Calculated properties

Formula, Symmetry, Theory, Unit cell volume [Å³], Number of formula units Z, Volume per atom [Å³]
CaOsB, #194, r²SCAN, 100.0, 2, 16.67